InGaP₂(001) (P4̄m2) [zincblende (100)] on FeS₂(100) (Pa3̄)
functional: r2SCAN+rVV10
shortest distance across: 2.44 Å

P42/mnm TaO2(110) on P-3m1 Pd3P2S8(0001)
functional: r2SCAN+rVV10
shortest distance across: 2.34 Å
interface dipole: -1.44 eV